Compound & Space group & Method & Result \\
\hline
tetragonal V-Rh-Pt compound V$_5$Rh$_4$Pt & P4/mmm, no. 123 & r2SCAN & ⟨V$_{Bader}$⟩(V) 9.9 Å^3; ⟨V$_{Bader}$⟩(Rh) 16.9 Å^3; ⟨V$_{Bader}$⟩(Pt) 18.7 Å^3 \\
rhombohedral yttrium rhodium germanide Y$_2$Rh$_3$Ge & R$\bar{3}$m, no. 166 & r2SCAN & ⟨V$_{Bader}$⟩(Y) 14.8 Å^3; ⟨V$_{Bader}$⟩(Rh) 20.1 Å^3; ⟨V$_{Bader}$⟩(Ge) 16.1 Å^3 \\
Zr5Ge2Bi2 & Cmce & r2SCAN & ⟨V$_{Bader}$⟩(Zr) 16.7 Å^3; ⟨V$_{Bader}$⟩(Ge) 23.8 Å^3; ⟨V$_{Bader}$⟩(Bi) 34.0 Å^3 \\
tetragonal Ni-Ru-Ir compound NiRu$_4$Ir$_4$ & I4/mmm, no. 139 & r2SCAN & ⟨V$_{Bader}$⟩(Ni) 10.3 Å^3; ⟨V$_{Bader}$⟩(Ru) 12.7 Å^3; ⟨V$_{Bader}$⟩(Ir) 15.2 Å^3 \\
cubic Mn-Ru-Al compound Mn$_2$RuAl & F$\bar{4}$3m, no. 216 & r2SCAN & ⟨V$_{Bader}$⟩(Mn) 12.3 Å^3; ⟨V$_{Bader}$⟩(Ru) 23.1 Å^3; ⟨V$_{Bader}$⟩(Al) 7.7 Å^3 \\
orthorhombic cesium indium antimonide Cs$_2$InSb & Amm2, no. 38 & r2SCAN+rVV10 & ⟨V$_{Bader}$⟩(Cs) 45.5 Å^3; ⟨V$_{Bader}$⟩(In) 45.1 Å^3; ⟨V$_{Bader}$⟩(Sb) 55.5 Å^3 \\
Fe3Pd6Cu2 & C2/m & r2SCAN & ⟨V$_{Bader}$⟩(Fe) 11.1 Å^3; ⟨V$_{Bader}$⟩(Pd) 15.8 Å^3; ⟨V$_{Bader}$⟩(Cu) 11.5 Å^3 \\
monoclinic Pt-Au-Sn compound PtAu$_3$Sn$_6$ & P2$_1$/c, no. 14 & r2SCAN & ⟨V$_{Bader}$⟩(Pt) 24.4 Å^3; ⟨V$_{Bader}$⟩(Au) 25.1 Å^3; ⟨V$_{Bader}$⟩(Sn) 23.0 Å^3 \\
monoclinic barium strontium iridium oxide BaSr$_2$IrO$_6$ & P2$_1$/c, no. 14 & r2SCAN & ⟨V$_{Bader}$⟩(Ba) 23.4 Å^3; ⟨V$_{Bader}$⟩(Sr) 17.2 Å^3; ⟨V$_{Bader}$⟩(Ir) 10.7 Å^3; ⟨V$_{Bader}$⟩(O) 14.7 Å^3 \\
rhombohedral Sc$_8$As$_3$PSe$_3$ & R$\bar{3}$m, no. 166 & r2SCAN & ⟨V$_{Bader}$⟩(Sc) 13.4 Å^3; ⟨V$_{Bader}$⟩(As) 31.1 Å^3; ⟨V$_{Bader}$⟩(P) 27.4 Å^3; ⟨V$_{Bader}$⟩(Se) 30.4 Å^3 \\
Li2Tl2Se3S & C2 & r2SCAN+rVV10 & ⟨V$_{Bader}$⟩(Li) 3.7 Å^3; ⟨V$_{Bader}$⟩(Tl) 25.7 Å^3; ⟨V$_{Bader}$⟩(Se) 37.8 Å^3; ⟨V$_{Bader}$⟩(S) 34.5 Å^3 \\
orthorhombic calcium indium fluoride CaInF$_5$ & Immm, no. 71 & r2SCAN & ⟨V$_{Bader}$⟩(Ca) 13.0 Å^3; ⟨V$_{Bader}$⟩(In) 10.9 Å^3; ⟨V$_{Bader}$⟩(F) 17.8 Å^3 \\
Ca2Ni3IrGe4 & P-4m2 & r2SCAN & ⟨V$_{Bader}$⟩(Ca) 12.8 Å^3; ⟨V$_{Bader}$⟩(Ni) 15.0 Å^3; ⟨V$_{Bader}$⟩(Ir) 22.4 Å^3; ⟨V$_{Bader}$⟩(Ge) 17.7 Å^3 \\
Er3Au3Sb4 & I-43d & r2SCAN & ⟨V$_{Bader}$⟩(Er) 16.5 Å^3; ⟨V$_{Bader}$⟩(Au) 24.8 Å^3; ⟨V$_{Bader}$⟩(Sb) 28.4 Å^3 \\
orthorhombic strontium cobalt oxide Sr$_2$CoO$_4$ & Cmce, no. 64 & r2SCAN+U & ⟨V$_{Bader}$⟩(Sr) 16.0 Å^3; ⟨V$_{Bader}$⟩(Co) 6.9 Å^3; ⟨V$_{Bader}$⟩(O) 13.2 Å^3 \\
trigonal magnesium nickel oxide Mg$_2$NiO$_3$ & P$\bar{3}$m1, no. 164 & r2SCAN+U & ⟨V$_{Bader}$⟩(Mg) 4.4 Å^3; ⟨V$_{Bader}$⟩(Ni) 8.5 Å^3; ⟨V$_{Bader}$⟩(O) 12.7 Å^3 \\